Simulation summary

When BiMnNbO5 [#2] is calculated with r2SCAN+U, the bulk modulus B0 is 49 GPa.

We ran r2SCAN+D3(BJ)-ATM on Na2AuPO4 [#121] and found that its direction-averaged optical dielectric constant is 3.385 and its isotropically averaged refractive index n(λ → ∞) is 1.840.

We ran r²SCAN on Rb2Cr2NpS6 [#12] and found that its normalized first moment of the occupied Np 5f projected density of states about the VBM is -0.52 eV, its n(S 3p) per atom summed over filled states is 4.7 and its normalized first moment of the occupied S 3p projected density of states about the VBM is -2.46 eV.

When the 99Ru nuclear gamma resonance (NGR) spectrum of Cu2GaRuO4 [#164] is calculated with r²SCAN, the Ru IS vs. Ru metal is -0.65 mm/s, the eQV_zz(Ru) is 0.89 mm/s, the Ru-site Vzz is 11.5 ×10²¹ V/m² and the Ru quadrupolar asymmetry parameter ηQ is 0.04.